Simulation summary

Task: estimate the r²SCAN result for CaNi2Si2 (I4/mmm).
Answer: root-mean-square displacement of Ca along one axis at 298 K 0.079 Å, root-mean-square displacement of Ni along one axis at 298 K 0.080 Å and root-mean-square displacement of Si along one axis at 298 K 0.078 Å

Q: What does r²SCAN give for MgInRhO4 (P4_122)?
A: The root-mean-square displacement of Mg along one axis at 298 K is 0.074 Å, the root-mean-square displacement of In along one axis at 298 K is 0.069 Å, the root-mean-square displacement of Rh along one axis at 298 K is 0.056 Å and the root-mean-square displacement of O along one axis at 298 K is 0.074 Å.

Q: What does r²SCAN give for AgMnCr4S8 (F-43m)?
A: The root-mean-square displacement of Ag along one axis at 298 K is 0.106 Å, the root-mean-square displacement of Mn along one axis at 298 K is 0.093 Å, the root-mean-square displacement of Cr along one axis at 298 K is 0.087 Å and the root-mean-square displacement of S along one axis at 298 K is 0.090 Å.

Task: estimate the r²SCAN result for Fe2MnSi (Fm-3m).
Answer: root-mean-square displacement of Fe along one axis at 298 K 0.058 Å, root-mean-square displacement of Mn along one axis at 298 K 0.056 Å and root-mean-square displacement of Si along one axis at 298 K 0.062 Å

Task: estimate the r²SCAN result for YCoSi2 (Cmcm).
Answer: root-mean-square displacement of Y along one axis at 298 K 0.072 Å, root-mean-square displacement of Co along one axis at 298 K 0.077 Å and root-mean-square displacement of Si along one axis at 298 K 0.081 Å

Q: What does r²SCAN give for lithium peroxide (P-6m2)?
A: The root-mean-square displacement of Li along one axis at 298 K is 0.115 Å and the root-mean-square displacement of O along one axis at 298 K is 0.095 Å.

Task: estimate the r²SCAN result for strontium azide (Fddd).
Answer: root-mean-square displacement of Sr along one axis at 298 K 0.102 Å and root-mean-square displacement of N along one axis at 298 K 0.133 Å

Task: estimate the r²SCAN result for weberite-type Y3TaO7 (C222_1).
Answer: root-mean-square displacement of Y along one axis at 298 K 0.071 Å, root-mean-square displacement of Ta along one axis at 298 K 0.058 Å and root-mean-square displacement of O along one axis at 298 K 0.090 Å

Q: What does r2SCAN+rVV10 give for Ba2CuO2Br (R-3m)?
A: The root-mean-square displacement of Ba along one axis at 298 K is 0.112 Å, the root-mean-square displacement of Cu along one axis at 298 K is 0.120 Å, the root-mean-square displacement of O along one axis at 298 K is 0.123 Å and the root-mean-square displacement of Br along one axis at 298 K is 0.131 Å.

Task: estimate the r2SCAN+U result for perovskite lanthanum titanium trioxide (Pnma).
Answer: root-mean-square displacement of La along one axis at 298 K 0.076 Å, root-mean-square displacement of Ti along one axis at 298 K 0.062 Å and root-mean-square displacement of O along one axis at 298 K 0.085 Å

Task: estimate the r²SCAN result for alpha-diniobium carbide (Pnma).
Answer: root-mean-square displacement of Nb along one axis at 298 K 0.052 Å and root-mean-square displacement of C along one axis at 298 K 0.061 Å

Q: What does r²SCAN give for lithium zinc nitride (F-43m)?
A: The root-mean-square displacement of Li along one axis at 298 K is 0.098 Å, the root-mean-square displacement of Zn along one axis at 298 K is 0.077 Å and the root-mean-square displacement of N along one axis at 298 K is 0.068 Å.

Task: estimate the r²SCAN result for RbAuH4 (C2/c).
Answer: root-mean-square displacement of Rb along one axis at 298 K 0.194 Å, root-mean-square displacement of Au along one axis at 298 K 0.185 Å and root-mean-square displacement of H along one axis at 298 K 0.269 Å

Task: estimate the r2SCAN+U result for triple perovskite barium cobalt niobate.
Answer: root-mean-square displacement of Ba along one axis at 298 K 0.078 Å, root-mean-square displacement of Co along one axis at 298 K 0.069 Å, root-mean-square displacement of Nb along one axis at 298 K 0.057 Å and root-mean-square displacement of O along one axis at 298 K 0.085 Å

Q: What does r²SCAN give for yttrium aluminium monoclinic (YAM)?
A: The root-mean-square displacement of Y along one axis at 298 K is 0.067 Å, the root-mean-square displacement of Al along one axis at 298 K is 0.063 Å and the root-mean-square displacement of O along one axis at 298 K is 0.082 Å.

Task: estimate the r²SCAN result for SrB2S4 (P2_1/c).
Answer: root-mean-square displacement of Sr along one axis at 298 K 0.118 Å, root-mean-square displacement of B along one axis at 298 K 0.091 Å and root-mean-square displacement of S along one axis at 298 K 0.095 Å

Q: What does r²SCAN give for La3B2N4 (Immm)?
A: The root-mean-square displacement of La along one axis at 298 K is 0.066 Å, the root-mean-square displacement of B along one axis at 298 K is 0.069 Å and the root-mean-square displacement of N along one axis at 298 K is 0.077 Å.

Q: What does r²SCAN give for Sc2Zr5O13 (R3)?
A: The root-mean-square displacement of Sc along one axis at 298 K is 0.078 Å, the root-mean-square displacement of Zr along one axis at 298 K is 0.060 Å and the root-mean-square displacement of O along one axis at 298 K is 0.077 Å.

Task: estimate the r²SCAN result for YNiSi (Pnma).
Answer: root-mean-square displacement of Y along one axis at 298 K 0.073 Å, root-mean-square displacement of Ni along one axis at 298 K 0.087 Å and root-mean-square displacement of Si along one axis at 298 K 0.077 Å

Task: estimate the r²SCAN result for Mn2CoSn (Imm2).
Answer: root-mean-square displacement of Mn along one axis at 298 K 0.087 Å, root-mean-square displacement of Co along one axis at 298 K 0.089 Å and root-mean-square displacement of Sn along one axis at 298 K 0.080 Å

Q: What does r²SCAN give for CuCdF4 (I4/mcm)?
A: The root-mean-square displacement of Cu along one axis at 298 K is 0.091 Å, the root-mean-square displacement of Cd along one axis at 298 K is 0.084 Å and the root-mean-square displacement of F along one axis at 298 K is 0.111 Å.